Calculated properties

GaIn3P4 on GaAs at +2.5% strain, cation first
functional: GGA-PBEsol
absolute barrier strain: 0.581 %

AlIn₃P₂As₂/AlGa₃As₄ (anion first, ε = −0.5% in AlGa₃As₄)
functional: GGA-PBEsol
absolute barrier strain: 4.16 %